Q: What does r2SCAN meta-GGA give for Cd2Sn3S3Se2 [R-3m]?
A: The conventional cell volume (hexagonal axes) is 719.5 Å³ and the number of formula units Z is 3.

Task: estimate the DFT (PBEsol) result for InGaAl2O6 [R3].
Answer: unit cell volume (hexagonal axes) 291.3 Å³, number of formula units Z 3 and volume per atom 9.710 Å³